Q: What does HSEsol give for Ba16Hf3Ti12SiO48 (I4mm)?
A: The calculated band gap is 3.45 eV.